Simulation summary

We ran r2SCAN+rVV10 on Pb2CdTeO6 (P21/c) and found that its rigidity modulus is 36 GPa and its E-modulus is 99 GPa.

When WAl5 intermetallic (R32, rhombohedral) is calculated with EAM (force field) (remark: doubtful: it relaxed to a cell whose proportions differ from the given one's by over 8%), the softest optical mode frequency at q = 0 (negative if unstable) is 72.87 cm^-1.

We ran r2SCAN on La5ScAg6 intermetallic (Immm, orthorhombic) and found that its E_f is -0.24 eV atom⁻¹.

When CuInSiGeO6 (R3, rhombohedral) is calculated with HISS (remark: doubtful), the calculated band gap is 2.48 eV.

We ran r2SCAN on Ra(OH)Cl (Pnma) and found that its energy separation between the two highest valence bands is 0.00 eV.

When CaF2 (Pnma) is calculated with PBEsol, the energy difference ΔE with respect to the fluorite structure is 41.83 meV per atom.

We ran MACE-MPA-0 (machine-learned potential) on La2GeSi (Pmc2_1, orthorhombic) and found that its softest optical mode frequency at q = 0 (negative if unstable) is 71.45 cm^-1.

When Rb2US4 (I4/mmm) is calculated with HSE06, the calculated band gap is 1.38 eV.

We ran r2SCAN on Na4AgPd3O8 (C2/m) and found that its mean-field ordering temperature is 100 K and its Θ_CW is -85 K.

We ran r2SCAN on the vanadium rhodium zinc germanide VRh4Zn2Ge (P4/mmm, tetragonal) and found that its net magnetic moment μ is 0.00 μB per atom.

We ran r2SCAN+rVV10 with HSE06 band edges on lithium incorporated on the zinc sublattice in zinc beryllium telluride Zn3BeTe4 (I-42m, tetragonal) (2a (0, 0, 0), allowed μ_i giving the lowest defect ΔH_f) and found that its charge-state 0 formation energy (E_F at the VB maximum) is 0.88 eV and its charge-state -1 formation energy (E_F at the VB maximum) is 0.95 eV.

When CrRh4Ir intermetallic (Cmmm, orthorhombic) is calculated with r2SCAN, the volume is 13.6 Å3/atom.

When a hydrogen interstitial defect in aluminium vanadate (AlVO4) (P-1, triclinic) (at the allowed chemical potentials that minimize its formation energy) is calculated with r2SCAN with HSE06 band edges, the formation energy (E_F = E_g/2) is 0.17 eV.

When BaSi6N8O (Imm2, orthorhombic) (-1.2% (001) biaxial strain) is calculated with HSE06+BSE, the binding energy of the lowest zero-momentum exciton is 0.609 eV and the refractive index at λ = 589 nm from the Bethe–Salpeter equation is 2.096.

When PbFeGe3O7(OH)2·H2O (P2_1/m, monoclinic) is calculated with r2SCAN+U, the average on-site force constant of Pb is 81 N/m, the average on-site force constant of Fe is 170 N/m, the average on-site force constant of Ge is 524 N/m, the average on-site force constant of O is 315 N/m and the average on-site force constant of H is 257 N/m.

When Y2V4Al3N3 (C2/c) is calculated with r2SCAN, the distance between the nearest vanadium and nitrogen atoms is 2.01 Å, the distance between the nearest yttrium and nitrogen atoms is 2.38 Å and the Al–Al nearest-neighbor distance is 2.69 Å.

We ran r2SCAN on the (100) B2 cobalt aluminide surface (Pm-3m, cubic) (top layer a half-occupied layer of Al, then Co) and found that its γ_surf is 3.06 J/m2.

When C15H10BrFO3S (P-1) is calculated with r2SCAN+rVV10 shifted to the HSE06 gap, the E_onset (direct absorption, α = 1/μm) is 4.29 eV, the calculated absorption onset relative to the band gap is 0.15 eV, the E_onset (direct absorption, α = 10/μm) is 4.43 eV, the absorption coefficient at 589 nm from direct transitions is 0.00 per μm and the ideal solar cell efficiency for a 0.5 μm thick absorber with direct absorption only is 0.0 %.

When ML MoSSe (Se side down) on a molybdenum (100) electrode is calculated with r2SCAN+rVV10 (remark: the sheet didn't stay whole), the unrelaxed W_sep is 2.38 J/m2, the interfacial spacing is 2.26 Å, the contact work function is 3.91 eV and the sheet-induced vacuum level shift is 1.29 eV.

We ran r2SCAN+rVV10 on a film of yttrium platinum antimonide (100) on lead sulfide (100) and found that its work of interfacial separation is 0.87 J/m2 and its minimum interfacial distance is 2.47 Å.

When a film of ceria (111) on germanium (111) is calculated with r2SCAN+rVV10, the minimum interfacial distance is 1.80 Å.

When CH3O3PPb (R-3) is calculated with r2SCAN+rVV10, the energy separation between the two highest valence bands is 0.06 eV.

We ran r2SCAN+rVV10 on a film of germanium (110) on RbLaO2 (10-14) and found that its work of interfacial separation is 0.683 J/m2, its minimum interfacial distance is 1.77 Å and its interface dipole barrier is 1.98 eV.

We ran r2SCAN on Ca3Pt7Cu2 intermetallic (R-3m, rhombohedral) and found that its avg. Im ε_inter for λ from 800 to 2500 nm is 39.